{"compound": "Sn₄PtRh₂", "space_group": "C2/m", "method": "r²SCAN", "absorption cross section per unit volume of a small sphere in water from 400 to 700 nm [μm²/μm³]": 15, "absorption cross section per unit volume of a small sphere in water from 700 to 1350 nm [μm²/μm³]": 4.7}
{"compound": "NbAlBa₂O₆", "space_group": "Fm3̄m", "method": "HSE06", "remark": "doubtful: it includes the strain energy of another functional's geometry", "formation energy [eV atom⁻¹]": -3.09}
{"compound": "Pt₂FeCr", "space_group": "I4̄m2", "method": "r²SCAN", "average atomic basin volume of chromium from Bader analysis [Å^3]": 10.0, "average atomic basin volume of iron from Bader analysis [Å^3]": 10.6, "average atomic basin volume of platinum from Bader analysis [Å^3]": 18.2}
{"compound": "ordered Mg₂In₀.₅Ga₀.₅", "space_group": "C2/m", "method": "r²SCAN", "imaginary dielectric function ε_2 (interband only) at 0.5 eV": 84, "imaginary dielectric function ε_2 (interband only) at 0.75 eV": 52, "imaginary dielectric function ε_2 (interband only) at 1 eV": 58, "imaginary dielectric function ε_2 (interband only) at 1.25 eV": 40, "imaginary dielectric function ε_2 (interband only) at 1.5 eV": 32, "imaginary dielectric function ε_2 (interband only) at 2 eV": 27}
{"compound": "NpSbBr₆", "space_group": "C2", "system": "neptunium-237 Mössbauer spectra", "method": "r²SCAN+rVV10", "Np Mössbauer isomer shift with respect to NpAl₂ [mm/s]": 28}
{"compound": "Tl5AtCl4", "space_group": "C2/m", "method": "HSE06", "calculated min. direct gap [eV]": 2.76, "calculated fundamental gap including spin–orbit effects [eV]": 2.18, "calculated E_g^dir (with SOC) [eV]": 2.23}
{"compound": "RhSbS₃", "space_group": "Pnma", "system": "S vacancy, growth environment most conducive to this defect, lattice site 4c (0.17, 0.25, 0.49)", "method": "r²SCAN with HSE06 band edges", "formation energy with the Fermi level at midgap [eV]": 1.64}
{"compound": "Al₅Y₃O₁₂", "system": "C hopping between interstitial positions, garnet, charge state +4", "method": "HSE06", "remark": "this method missed its lab check", "migration energy for three-dimensional diffusion [eV]": 2.07}
{"compound": "F4̄3m ZnS(110)/R3̄m Bi₂Te₂Se(0001) interface", "method": "r²SCAN+rVV10 with HSE06 band edges", "barrier height for holes going from the film to the substrate [eV]": -1.11, "barrier height for electrons going from the substrate to the film [eV]": 2.00}
{"compound": "Ni₂SbTe", "space_group": "Pbcm", "method": "r²SCAN", "wavelength of the reflectance dip [nm]": 430, "reflectivity at the dip [%]": 37}
{"compound": "Na", "space_group": "Im3̄m", "method": "r²SCAN", "elastic stiffness constant C11 [GPa]": 8.7, "elastic stiffness constant C12 [GPa]": 7.1, "elastic stiffness constant C44 [GPa]": 6.3, "experimental value": "C11 7.39 GPa (single crystal, 299 K, low reliability), C12 6.2 GPa (300 K), C44 4.19 GPa (single crystal, 299 K, low reliability)"}
{"compound": "Sc4Ge2O", "space_group": "I4/mmm", "method": "r²SCAN", "magnetisation μ_0M [T]": 0.15, "spin polarisation at the Fermi level [%]": 38}
{"compound": "ZnAgPO₄", "space_group": "P2₁/c", "method": "r²SCAN", "formation energy [eV atom⁻¹]": -1.80}
{"compound": "ordered Cd₀.₅Zn₀.₅Se", "space_group": "P4̄m2", "method": "r²SCAN with spin–orbit coupling", "ratio of a-axis electrical conductivity to relaxation time at 900 K without doping [×10¹⁸ per Ω m s]": 0.0023, "intrinsic c-axis conductivity normalised by the relaxation time τ at 900 K [×10¹⁸ per Ω m s]": 0.0021}
{"compound": "MgPt3O6", "space_group": "Cmmm", "system": "N on O's site, site 8p at 0.21 0.37 0", "method": "r²SCAN with HSE06 band edges", "N_unpaired (q = 0)": 1, "N_unpaired (q = -1)": 0.00}
{"compound": "Sr₂Si₃Al", "space_group": "P6̄m2", "method": "r²SCAN", "basal-plane ρ_e-ph at room temperature [μΩ·cm]": 35.47, "phonon-limited electrical resistivity ρ_c at room temperature [μΩ·cm]": 128.9, "electron-phonon mass enhancement parameter λ": 0.921, "electron MFP at room temperature [nm]": 3.837}